Within DFT-HSE06, HgIn4As4Te (R3m) is found to have a volume of the unit cell (hexagonal axes) of 892.1 Å³ and a number of atoms in the cell of 30. RbCdCO3F (P-6m2) was studied in PBEsol+D3(BJ), where its cell volume V (Z = 1) equals 99.53 Å³ and its volume per atom equals 14.22 Å³. Within rev-vdW-DF2, SnP (P-3m1) is found to have a cell volume V of 101.7 Å³ and a number of formula units Z of 2. Within DFT-r2SCAN, Rb2AsOF5 (I4mm) is found to have a volume of the unit cell of 313.5 Å³, a number of atoms in the cell of 18 and a volume per atom of 17.42 Å³. Within AM05, ordered Sc0.5Al0.5N (P3m1) is found to have a unit cell volume (4 atoms) of 49.10 Å³. ilmenite-type MgSnO3 was studied in DFT-PBE, where its unit cell volume (hexagonal axes, 30 atoms) equals 351.3 Å³. Within SevenNet-l3i5 (machine-learned potential), HfNbRuNi (P4mm) is found to have a conventional cell volume of 66.12 Å³ and a number of atoms in the cell of 4. Within PBE+U, Na2Mn2Ag3O6 (P-31m) is found to have a cell volume V (13 atoms) of 171.2 Å³. Within DFT-r2SCAN, Pb3Mg2S5 (C2/m) is found to have a unit cell volume (Z = 2) of 465.9 Å³. Ti2RuIr2GeSi (I212121) was studied in DFT-r2SCAN, where its unit cell volume equals 420.6 Å³, its number of atoms in the cell equals 28 and its volume per atom equals 15.02 Å³. KNaTe (Pnma) was studied in DFT-r2SCAN, where its unit-cell volume (Z = 4) equals 407.8 Å³ and its volume per atom equals 33.98 Å³. Within DFT-r2SCAN, BaCF (C2/m) is found to have a unit cell volume (Z = 4) of 258.0 Å³. Within BEEF-vdW, TiNbNi2Cu2 (P-3m1) is found to have a unit-cell volume of 80.40 Å³ and a number of formula units Z of 1. ZnPuO4 (Pnc2) was studied in r2SCAN+U, where its unit cell volume (Z = 2) equals 153.6 Å³. Within DFT-r2SCAN, NaCuHfSeS2 (Cmcm) is found to have a cell volume (24 atoms) of 489.6 Å³. ScNiAs (F-43m) was studied in DFT-PBEsol, where its cell volume (12 atoms) equals 191.1 Å³. Dy3Co2Si3 (Cmcm) was studied in DFT-PBE, where its conventional cell volume equals 580.2 Å³, its number of formula units Z equals 4 and its volume per atom equals 18.13 Å³. Within DFT-r2SCAN, BaSc2Te4 (Pnma) is found to have a volume of the conventional unit cell (28 atoms) of 907.5 Å³. Within DFT-HSE06, V2WSi6 (C222) is found to have a cell volume (18 atoms) of 228.9 Å³ and a volume per atom of 12.71 Å³. In2GaAlN4 (I-4) was studied in DFT-PBEsol, where its unit cell volume equals 207.8 Å³, its number of formula units Z equals 2 and its volume per atom equals 12.99 Å³. Li2AuTe2 (P-3m1) was studied in r2SCAN+rVV10, where its unit cell volume (Z = 1) equals 115.8 Å³. Hf4CN (Cmmm) was studied in DFT-PBE, where its cell volume V equals 191.9 Å³ and its number of formula units Z equals 2. Within HSE06+D3, Ge3TeSe2 (P3m1) is found to have a cell volume of 146.9 Å³ and a number of atoms in the cell of 6. Within PBE+D3(BJ), InB7P8 (Pmm2) is found to have a cell volume of 263.0 Å³, a number of atoms in the cell of 16 and a volume per atom of 16.44 Å³.